Calculated properties

Crystal & Symmetry & Case & Method & Remark & Result \\
\hline
CeZr4S8 & R-3m & - & DFT-r2SCAN & - & E_above_hull 15 meV per atom; cohesion energy 5.83 eV/atom; Fermi-level density of states 0.39 per eV per atom; Sommerfeld parameter γ from the bare DOS at EF 12.0 mJ/(mol K²); crystallographic density Dx 4.10 g/cm3 \\
NiRh4CuIn2 & P4/mmm & - & DFT-r2SCAN & - & E_above_hull 58 meV per atom; cohesion energy 4.60 eV/atom; Fermi-level density of states 0.47 per eV per atom; Sommerfeld parameter γ from the bare DOS at EF 8.88 mJ/(mol K²); crystallographic density Dx 10.86 g/cm3 \\
Ti2Si & P-62m & - & r2SCAN, harmonic & - & upper edge divided by lower edge of the lowest-frequency gap in the r2SCAN phonon spectrum (set to 1 without a gap) 1.13; vibrational zero-point energy at the r²SCAN level 49.5 meV per atom; S_vib(298 K, r2SCAN) 66.0 J/(mol K) \\
a-Ta0.31Te0.69Ox & - & - & r2SCAN+rVV10 & a learned potential made the glass & vibrational entropy S_vib at 300 K 2.74 k_B per atom; zero-point energy (ZPE) 64.9 meV per atom \\
TiAl3-type VPd3 & - & (001)-plane biaxial strain: +2% & PBEsol+DMFT & - & Sommerfeld parameter γ 17.948 mJ/(mol K²) \\
manganese(II) hydrogen sulfate (Mn(HSO4)2) & P21/c & - & r2SCAN+U & - & isochoric heat capacity CV at T = 50 K 46 J/(mol K); isochoric heat capacity CV at T = 100 K 91 J/(mol K); isochoric heat capacity CV at T = 200 K 148 J/(mol K); isochoric heat capacity CV at T = 298 K 190 J/(mol K); isochoric heat capacity CV at T = 600 K 257 J/(mol K); isochoric heat capacity CV at T = 1000 K 289 J/(mol K) \\
YScP2 & R-3m & - & DFT-PBEsol & - & S at 298.15 K 102.00 J/(mol K) \\
Nd2Cu2O5 & Pbam & - & DFT-r2SCAN & - & isochoric heat capacity CV at T = 50 K 34.2 J/(mol K); isochoric heat capacity CV at T = 100 K 90.0 J/(mol K); isochoric heat capacity CV at T = 200 K 156.6 J/(mol K); isochoric heat capacity CV at T = 298 K 186.3 J/(mol K); isochoric heat capacity CV at T = 600 K 213.3 J/(mol K); isochoric heat capacity CV at T = 1000 K 220.5 J/(mol K) \\
Ti3Te4 & C2/m & - & PBEsol+DMFT & - & Sommerfeld parameter γ 21.189 mJ/(mol K²) \\
Sc3MgIn2 & C2/m & - & DFT-r2SCAN & - & E_above_hull 25 meV per atom; cohesion energy 3.52 eV/atom; Fermi-level density of states 0.69 per eV per atom; Sommerfeld parameter γ from the bare DOS at EF 9.78 mJ/(mol K²); crystallographic density Dx 4.81 g/cm3 \\
Ba2Mn(PO4)2 & P21/c & - & r2SCAN+U & - & vibrational entropy S_vib at T = 50 K 34 J/(mol K); vibrational entropy S_vib at T = 100 K 98 J/(mol K); vibrational entropy S_vib at T = 200 K 205 J/(mol K); vibrational entropy S_vib at T = 298 K 289 J/(mol K); vibrational entropy S_vib at T = 600 K 472 J/(mol K); vibrational entropy S_vib at T = 1000 K 624 J/(mol K) \\
Y6BiSe4 & Cmcm & - & r2SCAN+rVV10 & - & E_above_hull 4 meV per atom; cohesion energy 5.28 eV/atom; Fermi-level density of states 0.55 per eV per atom; Sommerfeld parameter γ from the bare DOS at EF 14.3 mJ/(mol K²); crystallographic density Dx 6.26 g/cm3; ΔEf with SOC -1.688 eV/atom \\
TaW2B & Cmcm & - & r2SCAN, harmonic, at constant volume & - & harmonic heat capacity CV at 298 K (r2SCAN) 84.0 J/(mol K) \\
CaPdSn2 & P21/m & - & DFT-r2SCAN & - & E_above_hull 40 meV per atom; cohesion energy 3.82 eV/atom; Fermi-level density of states 0.39 per eV per atom; Sommerfeld parameter γ from the bare DOS at EF 3.68 mJ/(mol K²); crystallographic density Dx 6.46 g/cm3; ΔEf with SOC -0.643 eV/atom \\
amorphous Si78Al22 oxynitride with 68% N & - & - & r2SCAN+rVV10 & a learned potential made the glass & vibrational entropy S_vib at 300 K 1.34 k_B per atom; zero-point energy (ZPE) 107 meV per atom \\
ScHfRu2 & Fm-3m & - & DFT-r2SCAN & - & E_above_hull 0.0 meV per atom; cohesion energy 6.51 eV/atom; Fermi-level density of states 0.43 per eV per atom; Sommerfeld parameter γ from the bare DOS at EF 4.04 mJ/(mol K²); crystallographic density Dx 10.71 g/cm3; ΔEf with SOC -0.766 eV/atom \\